Calculations on a cubic AlAs(110)/trigonal Cs₂PtC₂(10-10) stack with r2SCAN+rVV10 yield an interface separation energy of 0.325 J/m^2, a shortest distance across the interface of 3.71 Å and a dipole-induced potential shift at the interface of 2.53 eV.
Calculations on a cubic CdSe(110)/hexagonal BeO(11-20) stack with r2SCAN+rVV10 yield an interface separation energy of 0.21 J/m^2, a shortest distance across the interface of 2.77 Å and a dipole-induced potential shift at the interface of 0.04 eV.
With r2SCAN+rVV10, we obtain for a hexagonal Ti₃Se₄(10-10)/L12 CuAu₃(110) stack an interface separation energy of 1.62 J/m^2, a shortest distance across the interface of 2.57 Å and a contact potential difference V_CPD of -1.44 eV.
With r2SCAN+rVV10, we obtain for a film of Pd(001) on quartz-structured GeO₂(0001) (remark: this method failed a lab check: a work of adhesion's change between two substrates) a work of interfacial separation per unit area of 0.53 J/m^2, a Wad (capped at 2γ_metal) of 0.53 J/m^2 and an equilibrium contact angle of 138 °.
With r2SCAN+rVV10, we obtain for a cubic LiZn(100)/cubic TaN(100) stack an interface separation energy of 1.97 J/m^2, a shortest distance across the interface of 1.93 Å and a contact potential difference V_CPD of 0.269 eV.
With r2SCAN+rVV10, we obtain for a cubic CoAl₂O₄(110)/cubic InP(110) stack an interface separation energy of 1.17 J/m^2, a shortest distance across the interface of 2.15 Å and a dipole-induced potential shift at the interface of 0.0401 eV.
Calculations on a cubic TiC(100)/trigonal CaMg₂As₂(0001) stack, fit 2 with r2SCAN+rVV10 (remark: this method failed a lab check: work of separation) yield an interface separation energy of 0.971 J/m^2.
Calculations on a film of Au(001) on β-silicon nitride-structured Si₃N₄(0001) with r2SCAN+rVV10 (remark: this method failed its lab check) yield a work of interfacial separation per unit area of 1.00 J/m^2, a Wad (capped at 2γ_metal) of 1.00 J/m^2 and an equilibrium contact angle of 106 °.
Calculations on a fluorite-type NiSi₂(111)/cubic ScAl₃(111) stack with r2SCAN+rVV10 yield an interface separation energy of 2.18 J/m^2, a shortest distance across the interface of 2.48 Å and a contact potential difference V_CPD of 0.24 eV.
Calculations on a film of Cu(001) on MgF₂(110) with r2SCAN+rVV10 (remark: this method failed a lab check: a work of adhesion's change between two substrates) yield a work of interfacial separation per unit area of 0.580 J/m^2, a Wad (capped at 2γ_metal) of 0.577 J/m^2 and an equilibrium contact angle of 136 °.
With r2SCAN+rVV10, we obtain for a monoclinic ZrTe₃(001)/CsCl-type NdCd(100) stack an interface separation energy of 2.09 J/m^2, a shortest distance across the interface of 3.16 Å and a contact potential difference V_CPD of 1.99 eV.
With r2SCAN+rVV10, we obtain for Fddd TiSi2(111) on Fm-3m SrO(100) (remark: this method failed a lab check: work of separation) an interface separation energy of 1.11 J/m^2.